Calculated properties

* Mn$_3$(AsO$_4$)$_2$ (P2$_1$/c): r2SCAN+U mean phonon frequency (Mn) 181 cm-1, mean phonon frequency (As) 328 cm-1, mean phonon frequency (O) 450 cm-1